crystal  space group  functional  EFG Vzz (Fe) [×10²¹ V/m²]  ηQ(Fe)
La6FeSn2S14  P3, No. 143  r²SCAN  15.2  0.18